DFT results

[r2SCAN] rhombohedral Au3Mg2Sc2 [R-3m, #166]: plasma frequency = 3.35 eV, rms Fermi velocity = 3.86 ×10⁵ m/s, resistivity times mean free path = 18.0 ×10⁻¹⁶ Ω m², lowest plasma frequency = 3.24 eV, highest plasma frequency = 3.40 eV, resistivity times mean free path along best axis = 17.8 ×10⁻¹⁶ Ω m²
[r2SCAN] orthorhombic Au2Ni3Nb [Cmmm, #65]: plasma frequency = 3.28 eV, rms Fermi velocity = 3.09 ×10⁵ m/s, resistivity times mean free path = 17.8 ×10⁻¹⁶ Ω m², lowest plasma frequency = 2.63 eV, highest plasma frequency = 3.69 eV, resistivity times mean free path along best axis = 10.3 ×10⁻¹⁶ Ω m²
[r2SCAN] tetragonal Pd14MnNb [P4/mmm, #123]: plasma frequency = 3.87 eV, rms Fermi velocity = 3.12 ×10⁵ m/s, resistivity times mean free path = 13.0 ×10⁻¹⁶ Ω m², lowest plasma frequency = 3.39 eV, highest plasma frequency = 4.09 eV, resistivity times mean free path along best axis = 12.0 ×10⁻¹⁶ Ω m²